Simulation summary

Q: What does r²SCAN give for the Y 3d core level of YPS4 (I41/acd) (reference: yttrium, in space group 194)?
A: The binding energy with respect to the top of the valence band is 156.82 eV, the BE shift is 1.02 eV, the initial-state CLS is -0.30 eV and the screening correction to the initial-state core-level shift is 1.32 eV.

Task: estimate the r²SCAN result for the Mg 2p core level of B4 MgSe (reference: magnesium, in space group 194).
Answer: binding energy with respect to the top of the valence band 49.19 eV, BE shift -0.31 eV, initial-state CLS -1.76 eV and screening correction to the initial-state core-level shift 1.45 eV

Task: estimate the HSE result for the Te 3d5/2 core level of GeTe (Pnma).
Answer: binding energy with respect to the top of the valence band 569.64 eV

Q: What does HSE give for the P 2p3/2 core level of CdSiP2 (I-42d)?
A: The binding energy with respect to the top of the valence band is 127.89 eV.

Q: What does r²SCAN give for the Ba 3d core level of BaLa$_2$PtO$_5$ (P4/mbm) (reference: barium, in space group 229)?
A: The binding energy with respect to the top of the valence band is 779.64 eV, the BE shift is -0.86 eV, the initial-state CLS is -2.50 eV and the screening correction to the initial-state core-level shift is 1.64 eV.

Task: estimate the r²SCAN result for the O 1s core level of BaCu2Si2O7 (Pnma) (reference: IrO2, in space group 136).
Answer: binding energy with respect to the top of the valence band 529.52 eV, BE shift -0.48 eV, initial-state CLS -2.57 eV and screening correction to the initial-state core-level shift 2.09 eV

Task: estimate the r²SCAN result for the Y 3d core level of BaYCuSe3 (Cmcm) (reference: yttrium, in space group 194).
Answer: binding energy with respect to the top of the valence band 156.92 eV, BE shift 1.12 eV, initial-state CLS -0.08 eV and screening correction to the initial-state core-level shift 1.21 eV

Q: What does HSE give for the Ga 2p3/2 core level of InGa$_7$O$_{12}$ (P-1)?
A: The binding energy with respect to the top of the valence band is 1111.85 eV.

Q: What does r²SCAN give for the C 1s core level of 15R-SiC (reference: graphite, in space group 194)?
A: The binding energy with respect to the top of the valence band is 281.57 eV, the BE shift is -2.83 eV, the initial-state CLS is -2.67 eV and the screening correction to the initial-state core-level shift is -0.16 eV.

Task: estimate the HSE result for the Zn 2p3/2 core level of cubic ZnTe.
Answer: binding energy with respect to the top of the valence band 1018.72 eV

Task: estimate the HSE result for the O 1s core level of cubic BaTiO$_3$.
Answer: binding energy with respect to the top of the valence band 526.12 eV

Task: estimate the r²SCAN result for the Zn 2p core level of chalcopyrite ZnSiAs$_2$ (I-42d) (reference: zinc, in space group 194).
Answer: binding energy with respect to the top of the valence band 1021.47 eV, BE shift -0.33 eV, initial-state CLS -0.96 eV and screening correction to the initial-state core-level shift 0.62 eV

Task: estimate the HSE result for the Si 2p3/2 core level of β-Si3N4 (P63/m).
Answer: binding energy with respect to the top of the valence band 99.75 eV